First-principles data

[r2SCAN+rVV10] Y4GaTe2S [P2/m, #10]: CIE 1976 lightness = 62, a* (CIELAB colour) = 2, CIELAB b* = 3, C* (CIELAB color) = 3
[r2SCAN+rVV10] SrBi2Ta2O9(100) with a GaAs(100) overlayer: shortest interatomic distance across the interface = 1.88 Å, interface dipole = 0.31 eV
[r2SCAN with HSE06 band edges] delafossite AgGaO2 [R-3m, #166], Mg_Ga: (0/−) charge transition level above the VBM = 0.09 eV, (0/−) charge transition level below the CBM = 1.93 eV
[r2SCAN meta-GGA] LaPdBN [P4/nmm]: absorptive part of the interband relative permittivity at 0.5 eV = 30, absorptive part of the interband relative permittivity at 0.75 eV = 17, absorptive part of the interband relative permittivity at 1 eV = 14, absorptive part of the interband relative permittivity at 1.25 eV = 13, absorptive part of the interband relative permittivity at 1.5 eV = 7.1, absorptive part of the interband relative permittivity at 2 eV = 4.5
[HSE06 hybrid DFT] CoPdSi [P4/nmm] (remark: doubtful: it includes the strain energy of another functional's geometry): E_f = -0.4 eV/atom
[r2SCAN meta-GGA] CaYO(BO3) [Pnma, #62]: highest polar LO phonon frequency = 1364 cm^-1
[r2SCAN meta-GGA] Y2Pt5Zn5 [Pmmm]: average Bader volume of Y = 15.6 Å3, average Bader volume of Pt = 21.2 Å3, average Bader volume of Zn = 13.7 Å3
[r2SCAN meta-GGA] MoSi2 on Si(111), with segregated Sc: interface energy E_int = 1.21 J m⁻²